| crystal | symmetry | system | functional | remark | result |
|---|---|---|---|---|---|
| Cr4N | Pm-3m | - | MS-PBEl | - | near-Fermi-level density of states (DOS, window half-width ≈ 0.2 eV) 1.262 states/eV per atom |
| UCo2 | Fd-3m | - | GGA-PBEsol | doubtful: the average over energy may be far from the value at the Fermi level itself, and can even change the other way | near-Fermi-level density of states (DOS, window half-width ≈ 0.2 eV) 1.488 states/eV per atom |
| HfZr2N | Immm | - | GGA-PBEsol | - | near-Fermi-level density of states (DOS, window half-width ≈ 0.2 eV) 0.577 states/eV per atom; Fermi velocity averaged over the Fermi surface 3.698 10⁵ m/s; Hill shear modulus 54.46 GPa; aggregate Young's modulus Y (VRH) 145.3 GPa; isotropic Poisson ratio (VRH) 0.334; longitudinal wave velocity of the polycrystalline aggregate 4.974 km/s |
| tetragonal Heusler MnRh2Sb | - | (100) slab, 6.1 Å film | r²SCAN+rVV10 | - | near-Fermi-level density of states (DOS, window half-width ≈ 0.2 eV) 0.609 states/eV per atom; spin polarization around the Fermi energy 10.30 %; largest local spin magnetic moment μ_spin 4.404 μB |
| A15 Nb3Sn | Pm-3n | -3% biaxial strain in the (110) plane | r²SCAN+SOC | doubtful: the cells may differ in a second way, such as a distortion that only some of them made, so their differences needn't come from the stated change | near-Fermi-level density of states (DOS, window half-width ≈ 0.2 eV) 1.078 states/eV per atom |
| δ-WN | P-6m2 | +5.4% shear strain between [1-100] and [11-20] | r²SCAN | - | near-Fermi-level density of states (DOS, window half-width ≈ 0.2 eV) 0.510 states/eV per atom; Fermi velocity averaged over the Fermi surface 7.119 10⁵ m/s; total energy per atom referenced to zero strain 23.24 meV atom⁻¹; shear stress 13.06 GPa |
| ZrPd2PtSi4 | Pm | on the lattice of ZrPd2NiSi4 | OFR2 | - | near-Fermi-level density of states (DOS, window half-width ≈ 0.2 eV) 0.372 states/eV per atom |
| L12 Fe3Pt | - | +1.5% uniaxial strain along [110] | optB88-vdW | doubtful: the cells may differ in a second way, such as a distortion that only some of them made, so their differences needn't come from the stated change | near-Fermi-level density of states (DOS, window half-width ≈ 0.2 eV) 1.088 states/eV per atom |
| Ca2FeN2 | C2/m | (001) slab, 16.9 Å film | GGA-PBEsol | not the ground state | near-Fermi-level density of states (DOS, window half-width ≈ 0.2 eV) 0.278 states/eV per atom; spin polarization around the Fermi energy 2.98 %; largest local spin magnetic moment μ_spin 1.581 μB |
| TaAuCuZn | F-43m | - | LDA | - | near-Fermi-level density of states (DOS, window half-width ≈ 0.2 eV) 0.440 states/eV per atom; Fermi velocity averaged over the Fermi surface 4.720 10⁵ m/s |
| PdNi3Si4 | Amm2 | +1% biaxial strain in the (100) plane | HSE12s | - | near-Fermi-level density of states (DOS, window half-width ≈ 0.2 eV) 0.194 states/eV per atom |
| PdSn4 | Ccce | +3% biaxial strain in the (001) plane | r²SCAN | doubtful | near-Fermi-level density of states (DOS, window half-width ≈ 0.2 eV) 0.334 states/eV per atom; total energy per atom referenced to zero strain 7.544 meV atom⁻¹ |
| TiNb3CN3 | P3m1 | - | optB88-vdW | - | near-Fermi-level density of states (DOS, window half-width ≈ 0.2 eV) 0.443 states/eV per atom |
| HfVSi | P4/nmm | - | GGA-PBEsol | - | near-Fermi-level density of states (DOS, window half-width ≈ 0.2 eV) 0.454 states/eV per atom; Hill shear modulus 64.90 GPa; aggregate Young's modulus Y (VRH) 173.2 GPa; single-crystal elastic constant C11 213.6 GPa; single-crystal elastic constant C12 202.1 GPa; single-crystal elastic constant C13 96.77 GPa |
| Ta2Ti3Ge | R-3m | on the lattice of Ta2V3Ge | r²SCAN | - | near-Fermi-level density of states (DOS, window half-width ≈ 0.2 eV) 1.041 states/eV per atom; Drude plasma energy ħω_p averaged over directions 3.158 eV; in-plane Drude plasma frequency 3.199 eV; intraband plasma frequency ω_p (E ∥ c) 3.077 eV; orientationally averaged ρλ figure of merit 13.40 10⁻¹⁶ Ω m²; (ρλ)_ab 12.88 10⁻¹⁶ Ω m² |
| AgPdO2 | Pmmm | - | LDA | - | near-Fermi-level density of states (DOS, window half-width ≈ 0.2 eV) 0.436 states/eV per atom; Fermi velocity averaged over the Fermi surface 3.311 10⁵ m/s; Drude plasma energy ħω_p averaged over directions 3.329 eV; orientationally averaged ρλ figure of merit 17.12 10⁻¹⁶ Ω m² |